According to SCAN0, Cu2ScInW4O16 in No. 5 (remark: doubtful: it includes the strain energy of another functional's geometry) has a mixing enthalpy with respect to C2/c CuInW2O8 and C2/c CuScW2O8 of 0.206 meV/atom.